Computed values

r2SCAN gives monoclinic BiGaTi₂S₆ (P2₁/m, monoclinic) a stiffness coefficient c<sub>46</sub> of -4.6 GPa.

r2SCAN+rVV10 predicts that CsGdSiS<sub>4</sub> (P2<sub>1</sub>2<sub>1</sub>2<sub>1</sub>, orthorhombic) has a stiffness coefficient c<sub>44</sub> of 11.9 GPa, a stiffness coefficient c<sub>55</sub> of 7.4 GPa and a stiffness coefficient c<sub>66</sub> of 16.3 GPa.

r2SCAN predicts that Cu<sub>3</sub>O<sub>2</sub>(BO<sub>3</sub>) (P2<sub>1</sub>/c, monoclinic) has a stiffness coefficient c<sub>46</sub> of 15.5 GPa.

r2SCAN gives La<sub>2</sub>Mg<sub>4</sub>NiRh (Amm2, orthorhombic) a stiffness coefficient c<sub>11</sub> of 74.2 GPa, a stiffness coefficient c<sub>12</sub> of 56.4 GPa, a stiffness coefficient c<sub>13</sub> of 34.3 GPa, a stiffness coefficient c<sub>22</sub> of 59.5 GPa, a stiffness coefficient c<sub>23</sub> of 39.6 GPa and a stiffness coefficient c<sub>33</sub> of 103 GPa.

r2SCAN gives CuHgSeCl (Pbam) a stiffness coefficient c<sub>11</sub> of 45.7 GPa, a stiffness coefficient c<sub>12</sub> of 25.8 GPa, a stiffness coefficient c<sub>13</sub> of 24.3 GPa, a stiffness coefficient c<sub>22</sub> of 51.1 GPa, a stiffness coefficient c<sub>23</sub> of 27.7 GPa and a stiffness coefficient c<sub>33</sub> of 68.0 GPa.

r2SCAN gives Zn2SiAs3 (Imm2) a stiffness coefficient c<sub>44</sub> of 51.1 GPa, a stiffness coefficient c<sub>55</sub> of 52.8 GPa and a stiffness coefficient c<sub>66</sub> of 20.6 GPa.

r2SCAN gives CaNi<sub>5</sub>P<sub>2</sub> (Immm, orthorhombic) a stiffness coefficient c<sub>44</sub> of 44.1 GPa, a stiffness coefficient c<sub>55</sub> of 89.7 GPa and a stiffness coefficient c<sub>66</sub> of 80.9 GPa.

r2SCAN predicts that Hf<sub>6</sub>GaP<sub>2</sub> (P-62m, hexagonal) has a stiffness coefficient c<sub>11</sub> of 265 GPa, a stiffness coefficient c<sub>12</sub> of 97.3 GPa, a stiffness coefficient c<sub>13</sub> of 96.6 GPa, a stiffness coefficient c<sub>33</sub> of 219 GPa and a stiffness coefficient c<sub>44</sub> of 97.9 GPa.

r2SCAN+rVV10 and HSE06 gives Ba5Fe4S11 (Pmn21) a stiffness coefficient c<sub>11</sub> of 68.2 GPa, a stiffness coefficient c<sub>12</sub> of 36.9 GPa, a stiffness coefficient c<sub>13</sub> of 26.7 GPa, a stiffness coefficient c<sub>22</sub> of 46.3 GPa, a stiffness coefficient c<sub>23</sub> of 28.2 GPa and a stiffness coefficient c<sub>33</sub> of 87.2 GPa.

r2SCAN predicts that potassium tetrachromate (Pc, monoclinic) has a stiffness coefficient c<sub>46</sub> of -1.4 GPa.

r2SCAN predicts that PdInSb (F-43m, cubic) has a stiffness coefficient c<sub>11</sub> of 120 GPa, a stiffness coefficient c<sub>12</sub> of 77.0 GPa and a stiffness coefficient c<sub>44</sub> of 25.1 GPa.

r2SCAN gives Y<sub>3</sub>RuB<sub>7</sub> (Cmcm, orthorhombic) a stiffness coefficient c<sub>44</sub> of 161 GPa, a stiffness coefficient c<sub>55</sub> of 165 GPa and a stiffness coefficient c<sub>66</sub> of 151 GPa.

r2SCAN predicts that Sr<sub>2</sub>Pd<sub>4</sub>InSi<sub>3</sub> (P-4m2, tetragonal) has a stiffness coefficient c<sub>11</sub> of 146 GPa, a stiffness coefficient c<sub>12</sub> of 57.8 GPa, a stiffness coefficient c<sub>13</sub> of 88.3 GPa, a stiffness coefficient c<sub>33</sub> of 132 GPa, a stiffness coefficient c<sub>44</sub> of 41.6 GPa and a stiffness coefficient c<sub>66</sub> of 28.2 GPa.

r2SCAN+rVV10 predicts that La<sub>3</sub>AgSiTe<sub>7</sub> (P6<sub>3</sub>, hexagonal) has a stiffness coefficient c<sub>11</sub> of 79.3 GPa, a stiffness coefficient c<sub>12</sub> of 27.7 GPa, a stiffness coefficient c<sub>13</sub> of 31.0 GPa, a stiffness coefficient c<sub>33</sub> of 81.3 GPa and a stiffness coefficient c<sub>44</sub> of 23.2 GPa.

r2SCAN predicts that BaSr<sub>3</sub>Ga (C2/m, monoclinic) has a stiffness coefficient c<sub>44</sub> of 16.1 GPa, a stiffness coefficient c<sub>55</sub> of 7.9 GPa, a stiffness coefficient c<sub>66</sub> of 11.7 GPa, a stiffness coefficient c<sub>15</sub> of 0.3 GPa, a stiffness coefficient c<sub>25</sub> of -1.9 GPa and a stiffness coefficient c<sub>35</sub> of 3.0 GPa.

r2SCAN predicts that Mn<sub>2</sub>Co<sub>2</sub>NiIrGa<sub>2</sub> (P-4m2, tetragonal) has a stiffness coefficient c<sub>11</sub> of 345 GPa, a stiffness coefficient c<sub>12</sub> of 63.6 GPa, a stiffness coefficient c<sub>13</sub> of 157 GPa, a stiffness coefficient c<sub>33</sub> of 257 GPa, a stiffness coefficient c<sub>44</sub> of 138 GPa and a stiffness coefficient c<sub>66</sub> of 47.5 GPa.

r2SCAN predicts that orthorhombic lithium gallium diselenide has a stiffness coefficient c<sub>44</sub> of 19.9 GPa, a stiffness coefficient c<sub>55</sub> of 15.4 GPa and a stiffness coefficient c<sub>66</sub> of 21.8 GPa.

r2SCAN predicts that Ca2YPtO6 (P21/c) has a stiffness coefficient c<sub>44</sub> of 66.3 GPa, a stiffness coefficient c<sub>55</sub> of 47.8 GPa, a stiffness coefficient c<sub>66</sub> of 70.2 GPa, a stiffness coefficient c<sub>15</sub> of -2.9 GPa, a stiffness coefficient c<sub>25</sub> of 7.4 GPa and a stiffness coefficient c<sub>35</sub> of -3.8 GPa.

r2SCAN predicts that YTiSn (P4/nmm, tetragonal) has a stiffness coefficient c<sub>11</sub> of 115 GPa, a stiffness coefficient c<sub>12</sub> of 78.0 GPa, a stiffness coefficient c<sub>13</sub> of 44.8 GPa, a stiffness coefficient c<sub>33</sub> of 162 GPa, a stiffness coefficient c<sub>44</sub> of 44.7 GPa and a stiffness coefficient c<sub>66</sub> of 85.9 GPa.

r2SCAN predicts that Rb<sub>2</sub>Cr<sub>3</sub>As<sub>3</sub> (Amm2, orthorhombic) has a stiffness coefficient c<sub>11</sub> of 106 GPa, a stiffness coefficient c<sub>12</sub> of 10.2 GPa, a stiffness coefficient c<sub>13</sub> of 8.6 GPa, a stiffness coefficient c<sub>22</sub> of 55.1 GPa, a stiffness coefficient c<sub>23</sub> of 15.6 GPa and a stiffness coefficient c<sub>33</sub> of 55.5 GPa.

r2SCAN gives Sr<sub>2</sub>InIrO<sub>6</sub> (C2/m, monoclinic) a stiffness coefficient c<sub>44</sub> of 44.8 GPa, a stiffness coefficient c<sub>55</sub> of 74.5 GPa, a stiffness coefficient c<sub>66</sub> of 39.4 GPa, a stiffness coefficient c<sub>15</sub> of -2.1 GPa, a stiffness coefficient c<sub>25</sub> of -14.3 GPa and a stiffness coefficient c<sub>35</sub> of -9.0 GPa.

r2SCAN predicts that fergusonite-type samarium orthotantalate has a stiffness coefficient c<sub>44</sub> of 71.2 GPa, a stiffness coefficient c<sub>55</sub> of 82.1 GPa, a stiffness coefficient c<sub>66</sub> of 62.8 GPa, a stiffness coefficient c<sub>15</sub> of 19.7 GPa, a stiffness coefficient c<sub>25</sub> of -1.2 GPa and a stiffness coefficient c<sub>35</sub> of -23.1 GPa.

r2SCAN predicts that Ca<sub>2</sub>PdSn (Amm2, orthorhombic) has a stiffness coefficient c<sub>11</sub> of 38.6 GPa, a stiffness coefficient c<sub>12</sub> of 31.0 GPa, a stiffness coefficient c<sub>13</sub> of 46.4 GPa, a stiffness coefficient c<sub>22</sub> of 64.0 GPa, a stiffness coefficient c<sub>23</sub> of 28.5 GPa and a stiffness coefficient c<sub>33</sub> of 75.6 GPa.

r2SCAN+rVV10 gives Sr2SnS4 (Ama2) a stiffness coefficient c<sub>11</sub> of 61.9 GPa, a stiffness coefficient c<sub>12</sub> of 24.1 GPa, a stiffness coefficient c<sub>13</sub> of 31.8 GPa, a stiffness coefficient c<sub>22</sub> of 51.8 GPa, a stiffness coefficient c<sub>23</sub> of 17.3 GPa and a stiffness coefficient c<sub>33</sub> of 89.2 GPa.

r2SCAN+rVV10 gives SrBi<sub>2</sub>O(BO<sub>3</sub>)<sub>2</sub> (P6<sub>3</sub>/m, hexagonal) a stiffness coefficient c<sub>11</sub> of 140 GPa, a stiffness coefficient c<sub>12</sub> of 65.3 GPa, a stiffness coefficient c<sub>13</sub> of 47.2 GPa, a stiffness coefficient c<sub>33</sub> of 141 GPa and a stiffness coefficient c<sub>44</sub> of 38.1 GPa.

r2SCAN gives MgTiPd<sub>2</sub> (Fm-3m, cubic) a stiffness coefficient c<sub>11</sub> of 172 GPa, a stiffness coefficient c<sub>12</sub> of 122 GPa and a stiffness coefficient c<sub>44</sub> of 61.0 GPa.

r2SCAN predicts that La<sub>3</sub>Bi<sub>5</sub>O<sub>12</sub> (I-43m, cubic) has a stiffness coefficient c<sub>11</sub> of 112 GPa, a stiffness coefficient c<sub>12</sub> of 27.5 GPa and a stiffness coefficient c<sub>44</sub> of 31.3 GPa.

r2SCAN+rVV10 predicts that YAuTe2 (Cm) has a stiffness coefficient c<sub>11</sub> of 54.0 GPa, a stiffness coefficient c<sub>12</sub> of 18.6 GPa, a stiffness coefficient c<sub>13</sub> of 15.2 GPa, a stiffness coefficient c<sub>22</sub> of 77.0 GPa, a stiffness coefficient c<sub>23</sub> of 22.7 GPa and a stiffness coefficient c<sub>33</sub> of 62.3 GPa.

r2SCAN+rVV10 predicts that SrBi (P6<sub>3</sub>/mmc, hexagonal) has a stiffness coefficient c<sub>11</sub> of 53.7 GPa, a stiffness coefficient c<sub>12</sub> of 29.2 GPa, a stiffness coefficient c<sub>13</sub> of 16.7 GPa, a stiffness coefficient c<sub>33</sub> of 69.8 GPa and a stiffness coefficient c<sub>44</sub> of 22.1 GPa.

r2SCAN predicts that Na<sub>3</sub>LiP<sub>2</sub>O<sub>7</sub> (C222<sub>1</sub>, orthorhombic) has a stiffness coefficient c<sub>44</sub> of 18.4 GPa, a stiffness coefficient c<sub>55</sub> of 40.1 GPa and a stiffness coefficient c<sub>66</sub> of 22.6 GPa.

r2SCAN predicts that α-tungsten diphosphide has a stiffness coefficient c<sub>11</sub> of 444 GPa, a stiffness coefficient c<sub>12</sub> of 66.9 GPa, a stiffness coefficient c<sub>13</sub> of 136 GPa, a stiffness coefficient c<sub>22</sub> of 325 GPa, a stiffness coefficient c<sub>23</sub> of 120 GPa and a stiffness coefficient c<sub>33</sub> of 406 GPa.

r2SCAN gives SrCuAs<sub>2</sub>O<sub>7</sub> (P2<sub>1</sub>/c, monoclinic) a stiffness coefficient c<sub>46</sub> of -13.3 GPa.